1. Y<sub>6</sub>AlCr<sub>2</sub>N<sub>3</sub> (yttrium aluminum chromium nitride) (C2/m, #12): HSE06 (remark: not the ground state) conventional cell volume 487.9 Å³, number of atoms in the cell 24
2. HgZnS<sub>2</sub> (mercury zinc sulfide) (R-3m, #166): LDA conventional cell volume (hexagonal axes) 211.3 Å³, number of formula units Z 3
3. ThCr2Si2-type LuIr<sub>2</sub>Si<sub>2</sub> (I4/mmm, #139): r2SCAN+rVV10 conventional cell volume (Z = 2) 158.7 Å³
4. Ag<sub>2</sub>In<sub>2</sub>Se<sub>3</sub>S (Pm, #6): MS0 conventional cell volume 220.1 Å³, number of formula units Z 1, volume per atom 27.51 Å³
5. CaTlInCl<sub>4</sub> (calcium thallium indium chloride) (Cm, #8): PET-OMAD-S (machine-learned potential) conventional cell volume (Z = 2) 408.1 Å³, volume per atom 29.15 Å³
6. Mg2CoZn3 (R-3m): HISS conventional cell volume (hexagonal axes, 18 atoms) 269.9 Å³, volume per atom 14.99 Å³
7. PdTe5 (P2/m): WC conventional cell volume (Z = 1) 165.4 Å³
8. Ba<sub>2</sub>HgWO<sub>6</sub> (barium mercury tungsten oxide) (R-3, #148): r2SCAN conventional cell volume (hexagonal axes, Z = 3) 452.7 Å³
9. Ba<sub>2</sub>CN<sub>2</sub>BrI (Cm, #8): PBEsol conventional cell volume (Z = 2) 388.2 Å³
10. TlCuMgSe<sub>2</sub> (thallium copper magnesium selenide) (I-4m2, #119): r2SCAN conventional cell volume 237.0 Å³, number of formula units Z 2
11. Y-Al compound YAl<sub>12</sub> (Fm-3m, #225): PET-MAD-S 1.6 (machine-learned potential) conventional cell volume (Z = 4) 1294 Å³
12. Tl<sub>2</sub>LiAgThO<sub>4</sub> (Cm, #8): HSE06 conventional cell volume 372.1 Å³, number of atoms in the cell 18
13. KAlTe2 (I4/mcm): r2SCAN+rVV10 conventional cell volume 507.4 Å³, number of atoms in the cell 16
14. BaCdSe<sub>2</sub>O<sub>8</sub> (P-1, #2): r2SCAN conventional cell volume 176.4 Å³, number of atoms in the cell 12
15. Y-Co-In compound Y<sub>2</sub>CoIn<sub>8</sub> (P4/mmm, #123): PBE conventional cell volume (11 atoms) 259.4 Å³
16. Y<sub>4</sub>SnSbSe<sub>2</sub> (P2/m, #10): r2SCAN+rVV10 conventional cell volume (Z = 1) 214.7 Å³
17. fluorite-type Al2Cu (Fm-3m): PBE conventional cell volume 194.4 Å³, number of formula units Z 4, volume per atom 16.20 Å³
18. potassium peroxide (KO) (P6<sub>3</sub>/mmc, #194): PBEsol conventional cell volume 139.3 Å³, number of atoms in the cell 8
19. anti-B-sesquioxide-type Mg3N2 (C2/m): SevenNet-l3i5 (machine-learned potential) conventional cell volume (Z = 6) 356.5 Å³
20. Mg<sub>2</sub>CaBN<sub>3</sub> (P6<sub>3</sub>/mmc, #194): HSE06 conventional cell volume 200.8 Å³, number of formula units Z 2, volume per atom 14.34 Å³
21. ZrSnO<sub>3</sub> (zirconium tin oxide) (R-3, #148): r2SCAN+rVV10 conventional cell volume (hexagonal axes, 30 atoms) 516.9 Å³
22. Mg2Cu (P6222): MACE-MPA-0 (machine-learned potential) conventional cell volume 328.8 Å³, number of formula units Z 6
23. Li<sub>2</sub>HgSiSSe<sub>3</sub> (Cm, #8): PBEsol conventional cell volume (16 atoms) 366.3 Å³
24. Ca<sub>2</sub>LaN (calcium lanthanum nitride) (P4/nmm, #129): r2SCAN conventional cell volume 233.8 Å³, number of atoms in the cell 8, volume per atom 29.23 Å³
25. Co-Fe-Ni compound CoFe<sub>2</sub>Ni (P4mm, #99): PET-OMat-S (machine-learned potential) conventional cell volume (4 atoms) 45.15 Å³
26. Mn<sub>2</sub>VTe<sub>5</sub> (manganese vanadium telluride) (Pbca, #61): r2SCAN+rVV10 conventional cell volume (64 atoms) 1747 Å³
27. gadolinium manganite (GdMnO<sub>3</sub>) (Pnma, #62): rVV10 conventional cell volume 238.4 Å³, number of atoms in the cell 20, volume per atom 11.92 Å³
28. inverse Heusler Mn<sub>2</sub>CoSi (F-43m, #216): PBEsol conventional cell volume (16 atoms) 170.8 Å³
29. Mg-Rh-Ag compound Mg<sub>5</sub>Rh<sub>4</sub>Ag (P4/mmm, #123): r2SCAN conventional cell volume (Z = 1) 153.4 Å³, volume per atom 15.34 Å³
30. ScSnO2 (C2/m): r2SCAN conventional cell volume (8 atoms) 118.9 Å³
31. Ag-Cu-Pt compound AgCu<sub>2</sub>Pt (I-4m2, #119): PBEsol conventional cell volume (8 atoms) 109.4 Å³
32. C<sub>6</sub>H<sub>28</sub>N<sub>6</sub>S<sub>6</sub>Sn<sub>2</sub> (P-1, #2): r2SCAN conventional cell volume 1075 Å³, number of atoms in the cell 96